DFT results

- TiVMn2S8 (P-1): r2SCAN+rVV10 unit cell volume (Z = 1) 219.8 Å³, volume per atom 18.31 Å³
- ScHf5N4 (C2/m, #12): PET-OMat-S (machine-learned potential) volume of the conventional unit cell 279.4 Å³, number of atoms in the cell 20, volume per atom 13.97 Å³
- LiNbO3-type TiFeO3: SevenNet-0 (machine-learned potential) cell volume (hexagonal axes) 325.7 Å³, number of atoms in the cell 30
- Pt2Cu9Au (P4/mmm, #123): r²SCAN cell volume V 151.9 Å³, number of formula units Z 1
- TiZrSnC (P-6m2): BEEF-vdW unit-cell volume (Z = 2) 133.4 Å³
- Rb2TlMn2F7 (I4/mmm): r2SCAN+U cell volume V 400.8 Å³, number of formula units Z 2
- cadmium dichloride (Fm-3m, #225): LDA volume of the unit cell (12 atoms) 254.4 Å³, volume per atom 21.20 Å³
- Zr2Co2Zn (P4/mbm): r2SCAN+rVV10 cell volume V 160.0 Å³, number of atoms in the cell 10, volume per atom 16.00 Å³
- Nb3Ir (Pm-3n): SOGGA volume of the conventional unit cell 132.2 Å³, number of atoms in the cell 8
- LiAg2VO4 (I-4, #82): r2SCAN+rVV10 unit cell volume (Z = 2) 206.2 Å³, volume per atom 12.89 Å³
- ScCd3 (P63/mmc, #194): r²SCAN unit cell volume 168.8 Å³, number of formula units Z 2
- zircon-type scandium orthovanadate: r²SCAN unit cell volume 283.4 Å³, number of formula units Z 4